r²SCAN-L gives PtNiCuRu (Imm2) (remark: doubtful) a DOS within ~0.4 eV of EF of 1.354 states/eV per atom.